Simulation summary

- Ga15AgGe4Sb8Te4 [#8]: r2SCAN+rVV10 net magnetic moment 0.00 μB/atom
- V9TiO25 [#2]: r2SCAN+U (remark: the magnetic order is undecided) net magnetic moment 0.03 μB/atom
- CuFe2Zr [#63]: r2SCAN net magnetic moment 1.06 μB/atom
- InCoF7 [#4]: r2SCAN+U+rVV10 net magnetic moment 0.00 μB/atom
- WV6O12 [#148]: PBEsol+U net magnetic moment 0.63 μB/atom
- bismuth orthotantalate [#15]: HSE06 net magnetic moment 0.00 μB/atom
- LaCu3O6 [C2/m]: r2SCAN net magnetic moment 0.00 μB/atom
- CrHfSi2C4 [#156]: HISS net magnetic moment 0.25 μB/atom
- SnAu2Er [#139]: PBEsol net magnetic moment 0.63 μB/atom
- Hf6ScN [#15]: r2SCAN+rVV10 net magnetic moment 0.00 μB/atom
- Pt6GdCe [#123]: r2SCAN net magnetic moment 0.00 μB/atom
- AlMn8Si7N16 [#81]: r2SCAN net magnetic moment 0.00 μB/atom